Computed values

tetragonal Ca₂Bi [I4/mmm, No. 139] by r²SCAN+rVV10 -> thermal pressure coefficient along the a axis at 300 K 1.8 MPa/K, thermal pressure coefficient along the b axis at 300 K 1.8 MPa/K, thermal pressure coefficient along the c axis at 300 K 1.9 MPa/K
triclinic C₁₄H₁₆Cl₂PtS₂ [P-1, No. 2] by r²SCAN+rVV10 -> conduction-band effective mass 3.20 m_e
Ruddlesden–Popper Ba₃Zr₂O₇ by r²SCAN shifted to the HSE06 gap -> static refractive index n(0) 2.00, electronic contribution to the dielectric constant 4.00, index of refraction n for 589 nm light 2.04, Δn (long-wavelength limit) 0.030, optical anisotropy Δn (589 nm) 0.033, Abbe number (νd) 37
In19As14Te7 [P31m] by r²SCAN+rVV10 -> ρ_calc 5.60 g cm⁻³, formation energy with respect to competing phases 41 meV/atom, E_coh 3.11 eV/atom, Fermi-level density of states 0.13 per eV per atom
rhombohedral Sc₂CuZn₁₆ [R3m, No. 160] by r²SCAN -> ε″ (interband, 0.5 eV) 136, ε″ (interband, 0.75 eV) 66, ε″ (interband, 1 eV) 35, ε″ (interband, 1.25 eV) 25, ε″ (interband, 1.5 eV) 22, ε″ (interband, 2 eV) 22
Rb2CaSn2S4 [C2/m] by HSE06 -> calculated band gap Eg 1.40 eV
Sr2AuIn7 [P-4m2] by r²SCAN -> ε″ (interband, 0.5 eV) 49, ε″ (interband, 0.75 eV) 28, ε″ (interband, 1 eV) 26, ε″ (interband, 1.25 eV) 25, ε″ (interband, 1.5 eV) 33, ε″ (interband, 2 eV) 25
Y7In3N2 [Cmmm], (010) surface, ending in Y over In by r²SCAN -> out-of-plane displacement of outer yttrium atoms (positive away from the slab centre) -0.02 Å
Sr6Cd4GeP7 [Cm], far pair by r²SCAN -> lattice parameter a 13.97 Å, unit cell dimension b 8.658 Å, cell length c 16.25 Å, shortest Ge–Ge distance 6.264 Å
orthorhombic BrCl (bromine(I) chloride) [Cmcm, No. 63], +0.5% (100) biaxial strain by r²SCAN+D3(BJ) (remark: doubtful: it relaxed to a cell whose proportions differ from the given one's by over 8%) -> lowest ω_opt(Γ) (< 0 if imaginary) 21.58 cm-1
rhombohedral V₄Mo [R-3m, No. 166] by r²SCAN -> D(EF) 1.25 per eV per atom
trigonal CsRu(AsO₄)₂ [P-3, No. 147] by r²SCAN -> atomic volume 16.7 Å3/atom
tetragonal WPd₃Cu₂ [P4/mmm, No. 123], -2% (001) biaxial strain by PBEsol (remark: doubtful) -> ΔE vs. the undeformed cell 8.061 meV/atom
hexagonal Ba₂Pd₇In₁₂ [P-6, No. 174] by r²SCAN -> Ba 5d PDOS at EF (states/eV/Ba atom) 0.37, Pd 4d PDOS at EF (states/eV/Pd atom) 0.18, In 5s PDOS at EF (states/eV/In atom) 0.051, In 5p PDOS at EF (states/eV/In atom) 0.39
orthorhombic Y₅Al₂O₂ [Imma, No. 74] by r²SCAN -> r2SCAN London penetration depth λL in the clean limit, including any SOC correction 119 nm, r2SCAN superconducting coherence length in the clean limit, including any spin-orbit correction 528 nm, electron–phonon coupling constant times mean square phonon energy 166 meV², Allen-Dynes logarithmic average frequency ωln (r2SCAN, any SOC correction included) 10.7 meV
cubic ordered Mg₀.₂₅Hg₀.₇₅Te [P-43m, No. 215] by HSEsol -> magnetic moment per atom 0.00 Bohr magnetons per atom
KTaSiS5 [P-1] by r²SCAN -> average Bader volume of K 23.1 Å^3, average Bader volume of Ta 12.1 Å^3, average Bader volume of Si 5.6 Å^3, average Bader volume of S 31.0 Å^3
MnPt3Te8 [R-3m] by r²SCAN + spin-orbit coupling -> spin magnetization 0.11 T
monoclinic Hf₈Sb₂As [C2/m, No. 12] by r²SCAN -> maximum ρλ over the transport axes 35.1 ×10⁻¹⁶ Ω m²
orthorhombic KIn(TeO₃)₂ [Pnma, No. 62] by r²SCAN -> electronic contribution to the dielectric constant 3.62, ionic contribution to the dielectric constant 4.99, refractive index 1.90, birefringence Δn 0.083, sub-gap reflectivity R 0.097, αe 18.1 Å³ per formula unit
orthorhombic BiCuOS (bismuth copper oxysulfide) [C222₁, No. 20] by r²SCAN + spin-orbit coupling -> energy separation of the spin-split valence bands 8 meV, spin splitting of the conduction band 5 meV
SrCa14Y [Amm2] by r²SCAN -> Sr 4d PDOS at EF (states/eV/Sr atom) 0.67, Ca 3d PDOS at EF (states/eV/Ca atom) 0.51, Y 4d PDOS at EF (states/eV/Y atom) 1.42
hexagonal Nb₃VSe₆ [P6₃22, No. 182] by r²SCAN -> C11 176 GPa, C12 46.3 GPa, C13 40.5 GPa, C33 131 GPa, C44 64.7 GPa
rhombohedral SrAg₆F₈ [R-3, No. 148], -1.5% axial strain in the [1-100] direction by r²SCAN (remark: doubtful) -> long-wavelength index of refraction (isotropic average) 1.843